Simulation summary

At the r2SCAN level, NbLi<sub>3</sub>O<sub>4</sub> [No. 13] shows a cell volume V (16 atoms) of 148.5 Å³. According to PBEsol, SnAuSc [No. 186] has a unit cell volume of 125.2 Å³, a number of formula units Z of 2 and a volume per atom of 20.87 Å³. At the PBEsol level, Au<sub>2</sub>Zr<sub>3</sub>Hf [No. 99] shows a unit cell volume (6 atoms) of 122.0 Å³ and a volume per atom of 20.34 Å³. At the rMS-RPBEl level, tetragonal NdCu₂Ge₂ [I4/mmm, tetragonal] shows a unit-cell volume of 174.1 Å³ and a number of formula units Z of 2. At the r2SCAN level, Os<sub>3</sub>FeMn [No. 63] shows a cell volume V of 265.2 Å³, a number of formula units Z of 4 and a volume per atom of 13.26 Å³. At the r2SCAN level, Ba6Pt2Au [P-31m] shows a unit-cell volume of 428.1 Å³ and a number of atoms in the cell of 9. According to r2SCAN, BaH<sub>2</sub> [No. 225] has a volume of the unit cell of 253.3 Å³, a number of atoms in the cell of 12 and a volume per atom of 21.11 Å³. According to optB86b-vdW, Li2SiO3 [Cmc21] has a cell volume of 237.6 Å³ and a number of atoms in the cell of 24. According to PBEsol, Mg<sub>3</sub>Se<sub>2</sub>Te [No. 9] has a unit cell volume of 680.6 Å³ and a number of formula units Z of 4. According to PBEsol, Ir<sub>7</sub>Ni [No. 225] has a cell volume V (Z = 4) of 439.3 Å³. According to r2SCAN+rVV10, ulexite (NaCaB<sub>5</sub>O<sub>6</sub>(OH)<sub>6</sub>·5H<sub>2</sub>O) has a conventional cell volume (Z = 2) of 655.2 Å³. At the PBEsol level, ScSbO4 [I41/amd] shows a cell volume of 311.4 Å³, a number of formula units Z of 4 and a volume per atom of 12.97 Å³.